Computed values

When Ca2RhNbO6 (P21/c) is calculated with r2SCANh, the magnetic moment is 0.00 μB/formula unit.